Formula	Symmetry	Method	Result
Sc$_2$Mg$_2$Hf$_3$	Cmmm, #65	r2SCAN	number of electrons in occupied 3d states per Sc atom 1.9; centroid of the occupied Sc 3d PDOS (E$_F$ = 0) -1.04 eV; number of electrons in occupied 5d states per Hf atom 3.1; centroid of the occupied Hf 5d PDOS (E$_F$ = 0) -1.49 eV
Cr$_2$Rh$_8$Zn	C2/m, #12	r2SCAN	number of electrons in occupied 3d states per Cr atom 4.9; centroid of the occupied Cr 3d PDOS (E$_F$ = 0) -2.20 eV; number of electrons in occupied 4d states per Rh atom 8.2; centroid of the occupied Rh 4d PDOS (E$_F$ = 0) -2.93 eV; number of electrons in occupied 3d states per Zn atom 10; centroid of the occupied Zn 3d PDOS (E$_F$ = 0) -7.14 eV
ordered Cs$_2$Te$_{0.8}$S$_{0.2}$	I4/m, #87	r2SCAN+rVV10	number of electrons in occupied 3p states per S atom 5.4; occupied S 3p band centre relative to the VBM -0.30 eV
Ti$_4$MoN$_4$	I4/m, #87	r2SCAN	number of electrons in occupied 3d states per Ti atom 2.5; centroid of the occupied Ti 3d PDOS (E$_F$ = 0) -3.55 eV; number of electrons in occupied 4d states per Mo atom 4.9; centroid of the occupied Mo 4d PDOS (E$_F$ = 0) -2.72 eV; number of electrons in occupied 2p states per N atom 4.1; centroid of the occupied N 2p PDOS (E$_F$ = 0) -5.70 eV
GdOs$_2$Al$_2$B	P4/mmm, #123	r2SCAN	number of electrons in occupied 3p states per Al atom 2.1; centroid of the occupied Al 3p PDOS (E$_F$ = 0) -3.34 eV; number of electrons in occupied 2p states per B atom 2.4; centroid of the occupied B 2p PDOS (E$_F$ = 0) -4.36 eV
Sr$_2$LaBiO$_6$	C2/m, #12	r2SCAN	number of electrons in occupied 5d states per La atom 1.3; occupied La 5d band centre relative to the VBM -2.03 eV; number of electrons in occupied 4f states per La atom 0.3; occupied La 4f band centre relative to the VBM -1.04 eV; number of electrons in occupied 6s states per Bi atom 1.0; occupied Bi 6s band centre relative to the VBM -7.95 eV
Y$_2$MgCu	Cmcm, #63	r2SCAN	number of electrons in occupied 4d states per Y atom 2.3; centroid of the occupied Y 4d PDOS (E$_F$ = 0) -1.40 eV; number of electrons in occupied 3d states per Cu atom 9.7; centroid of the occupied Cu 3d PDOS (E$_F$ = 0) -3.29 eV
YNiSn	P$\bar{6}$2m, #189	r2SCAN	number of electrons in occupied 5p states per Sn atom 3.0; centroid of the occupied Sn 5p PDOS (E$_F$ = 0) -2.91 eV
Y$_7$RuI$_{12}$	R$\bar{3}$, #148	r2SCAN+rVV10	number of electrons in occupied 4d states per Y atom 2.0; number of electrons in occupied 4d states per Ru atom 7.3; centroid of the occupied Ru 4d PDOS (E$_F$ = 0) -2.35 eV; number of electrons in occupied 5p states per I atom 5.3; centroid of the occupied I 5p PDOS (E$_F$ = 0) -4.59 eV
NiUS$_3$	Pnma, #62	r2SCAN	number of electrons in occupied 3d states per Ni atom 8.7; centroid of the occupied Ni 3d PDOS (E$_F$ = 0) -2.00 eV; number of electrons in occupied 6d states per U atom 2.4; number of electrons in occupied 5f states per U atom 2.9; centroid of the occupied U 5f PDOS (E$_F$ = 0) -1.03 eV; number of electrons in occupied 3p states per S atom 4.5
Mg5Rh6Sn	Cmmm	r2SCAN	number of electrons in occupied 4d states per Rh atom 8.8; centroid of the occupied Rh 4d PDOS (E$_F$ = 0) -1.92 eV; number of electrons in occupied 5s states per Sn atom 1.3; centroid of the occupied Sn 5s PDOS (E$_F$ = 0) -8.24 eV; number of electrons in occupied 5p states per Sn atom 2.9; centroid of the occupied Sn 5p PDOS (E$_F$ = 0) -3.81 eV
La$_6$Ge$_2$RuS$_{14}$	P3, #143	r2SCAN	number of electrons in occupied 5d states per La atom 1.7; number of electrons in occupied 4f states per La atom 0.2; occupied La 4f band centre relative to the VBM -2.12 eV; number of electrons in occupied 4s states per Ge atom 1.1; occupied Ge 4s band centre relative to the VBM -10.76 eV; number of electrons in occupied 4p states per Ge atom 2.2
Sc$_3$Co$_2$Al	P4/mmm, #123	r2SCAN	number of electrons in occupied 3d states per Sc atom 2.0; centroid of the occupied Sc 3d PDOS (E$_F$ = 0) -1.78 eV; number of electrons in occupied 3d states per Co atom 7.9; centroid of the occupied Co 3d PDOS (E$_F$ = 0) -1.93 eV; number of electrons in occupied 3p states per Al atom 2.5; centroid of the occupied Al 3p PDOS (E$_F$ = 0) -2.37 eV
Au4Sn	C2/m	r2SCAN	number of electrons in occupied 5d states per Au atom 9.7; centroid of the occupied Au 5d PDOS (E$_F$ = 0) -4.63 eV; number of electrons in occupied 5s states per Sn atom 1.7; centroid of the occupied Sn 5s PDOS (E$_F$ = 0) -7.27 eV; number of electrons in occupied 5p states per Sn atom 2.8; centroid of the occupied Sn 5p PDOS (E$_F$ = 0) -4.42 eV
Tl$_2$IF	Pnma, #62	r2SCAN+rVV10	number of electrons in occupied 6s states per Tl atom 1.8; occupied Tl 6s band centre relative to the VBM -3.52 eV; number of electrons in occupied 6p states per Tl atom 0.8; occupied Tl 6p band centre relative to the VBM -3.38 eV; number of electrons in occupied 5p states per I atom 5.2; occupied I 5p band centre relative to the VBM -1.26 eV
RbOsTeO$_6$	P312, #149	r2SCAN	number of electrons in occupied 4p states per Rb atom 6.0; occupied Rb 4p band centre relative to the VBM -9.19 eV; number of electrons in occupied 5d states per Os atom 5.2; occupied Os 5d band centre relative to the VBM -4.28 eV; number of electrons in occupied 5s states per Te atom 0.8; occupied Te 5s band centre relative to the VBM -10.34 eV
MgGeIrO6	P-31c	r2SCAN	number of electrons in occupied 4s states per Ge atom 0.6; occupied Ge 4s band centre relative to the VBM -7.73 eV; number of electrons in occupied 4p states per Ge atom 0.9; occupied Ge 4p band centre relative to the VBM -5.30 eV; number of electrons in occupied 5d states per Ir atom 6.1; occupied Ir 5d band centre relative to the VBM -4.77 eV
ordered La$_3$IrTe$_{0.5}$Se$_{1.5}$	C2/m, #12	r2SCAN+rVV10	number of electrons in occupied 5s states per Te atom 1.5; centroid of the occupied Te 5s PDOS (E$_F$ = 0) -11.94 eV; number of electrons in occupied 5p states per Te atom 4.4; centroid of the occupied Te 5p PDOS (E$_F$ = 0) -3.67 eV; number of electrons in occupied 4p states per Se atom 4.6; centroid of the occupied Se 4p PDOS (E$_F$ = 0) -3.77 eV
Rb$_2$PmBiS$_4$	P2/m, #10	r2SCAN+rVV10	number of electrons in occupied 3p states per S atom 4.9; occupied S 3p band centre relative to the VBM -1.57 eV
ordered Sc$_2$AsSe$_{0.5}$S$_{0.5}$	P2/m, #10	r2SCAN	number of electrons in occupied 3d states per Sc atom 1.9; centroid of the occupied Sc 3d PDOS (E$_F$ = 0) -3.37 eV; number of electrons in occupied 4s states per As atom 1.6; centroid of the occupied As 4s PDOS (E$_F$ = 0) -11.66 eV; number of electrons in occupied 4p states per As atom 4.1; centroid of the occupied As 4p PDOS (E$_F$ = 0) -3.49 eV
LaInPO	R$\bar{3}$m, #166	r2SCAN	number of electrons in occupied 5d states per La atom 1.4; occupied La 5d band centre relative to the VBM -3.68 eV; number of electrons in occupied 4f states per La atom 0.2; occupied La 4f band centre relative to the VBM -2.71 eV; number of electrons in occupied 5s states per In atom 1.1; occupied In 5s band centre relative to the VBM -5.44 eV
AuGa$_2$Te$_4$	P$\bar{4}$2m, #111	r2SCAN+rVV10	number of electrons in occupied 5d states per Au atom 9.7; centroid of the occupied Au 5d PDOS (E$_F$ = 0) -4.02 eV; number of electrons in occupied 4s states per Ga atom 1.2; centroid of the occupied Ga 4s PDOS (E$_F$ = 0) -7.16 eV; number of electrons in occupied 4p states per Ga atom 1.9; number of electrons in occupied 5s states per Te atom 1.7
La$_2$Pt$_4$CuZn$_3$	P$\bar{4}$m2, #115	r2SCAN	number of electrons in occupied 5d states per La atom 2.2; centroid of the occupied La 5d PDOS (E$_F$ = 0) -3.00 eV; number of electrons in occupied 4f states per La atom 0.2; centroid of the occupied La 4f PDOS (E$_F$ = 0) -2.33 eV; number of electrons in occupied 5d states per Pt atom 9.2; centroid of the occupied Pt 5d PDOS (E$_F$ = 0) -3.35 eV
Au$_8$ZnAl$_2$	C2/m, #12	r2SCAN	number of electrons in occupied 5d states per Au atom 9.7; centroid of the occupied Au 5d PDOS (E$_F$ = 0) -4.98 eV; number of electrons in occupied 3d states per Zn atom 10; centroid of the occupied Zn 3d PDOS (E$_F$ = 0) -7.58 eV; number of electrons in occupied 3p states per Al atom 2.5; centroid of the occupied Al 3p PDOS (E$_F$ = 0) -4.71 eV
Ti$_2$Sb	Pnma, #62	r2SCAN	number of electrons in occupied 3d states per Ti atom 3.1; centroid of the occupied Ti 3d PDOS (E$_F$ = 0) -1.30 eV; number of electrons in occupied 5s states per Sb atom 1.5; centroid of the occupied Sb 5s PDOS (E$_F$ = 0) -10.33 eV; number of electrons in occupied 5p states per Sb atom 3.8; centroid of the occupied Sb 5p PDOS (E$_F$ = 0) -3.72 eV
YScGe2	Pmc21	r2SCAN	number of electrons in occupied 4d states per Y atom 2.3; centroid of the occupied Y 4d PDOS (E$_F$ = 0) -2.36 eV; number of electrons in occupied 3d states per Sc atom 1.8; centroid of the occupied Sc 3d PDOS (E$_F$ = 0) -1.62 eV; number of electrons in occupied 4s states per Ge atom 1.3; centroid of the occupied Ge 4s PDOS (E$_F$ = 0) -8.94 eV
FeW(PO$_4$)$_2$	P2$_1$/m, #11	r2SCAN+U	number of electrons in occupied 2p states per O atom 5.0; occupied O 2p band centre relative to the VBM -5.09 eV
Bi2Cu2InO4Te2	I4/mmm	r2SCAN+rVV10	number of electrons in occupied 5s states per Te atom 1.8; centroid of the occupied Te 5s PDOS (E$_F$ = 0) -11.73 eV; number of electrons in occupied 5p states per Te atom 4.7; centroid of the occupied Te 5p PDOS (E$_F$ = 0) -3.26 eV
Ti$_2$Ta$_2$Ir	I4/mmm, #139	r2SCAN	number of electrons in occupied 3d states per Ti atom 2.9; centroid of the occupied Ti 3d PDOS (E$_F$ = 0) -1.85 eV; number of electrons in occupied 5d states per Ta atom 4.1; centroid of the occupied Ta 5d PDOS (E$_F$ = 0) -1.75 eV; number of electrons in occupied 5d states per Ir atom 8.0; centroid of the occupied Ir 5d PDOS (E$_F$ = 0) -3.48 eV
Ti$_5$GaSi$_2$	I4/mcm, #140	r2SCAN	number of electrons in occupied 3d states per Ti atom 2.9; centroid of the occupied Ti 3d PDOS (E$_F$ = 0) -1.35 eV; number of electrons in occupied 4s states per Ga atom 1.2; centroid of the occupied Ga 4s PDOS (E$_F$ = 0) -6.66 eV; number of electrons in occupied 4p states per Ga atom 2.7; centroid of the occupied Ga 4p PDOS (E$_F$ = 0) -2.09 eV
BaYZn3GaO7	P63mc	r2SCAN	number of electrons in occupied 5p states per Ba atom 5.9; occupied Ba 5p band centre relative to the VBM -11.57 eV; number of electrons in occupied 4d states per Y atom 1.2; occupied Y 4d band centre relative to the VBM -2.75 eV; number of electrons in occupied 3d states per Zn atom 9.9; occupied Zn 3d band centre relative to the VBM -4.35 eV
Sc6Ir7Ga16	Fm-3m	r2SCAN	number of electrons in occupied 3d states per Sc atom 1.9; centroid of the occupied Sc 3d PDOS (E$_F$ = 0) -2.29 eV; number of electrons in occupied 5d states per Ir atom 8.0; centroid of the occupied Ir 5d PDOS (E$_F$ = 0) -3.30 eV; number of electrons in occupied 4s states per Ga atom 1.1; centroid of the occupied Ga 4s PDOS (E$_F$ = 0) -7.40 eV